Compound	Space group	Theory	Result
LiMgPdSn	F-43m	PET-OMat-S (machine-learned potential)	unit cell volume (16 atoms) 275.6 Å³
SrMgI4	Pnma	r2SCAN+rVV10	unit cell volume 1054 Å³; number of atoms in the cell 24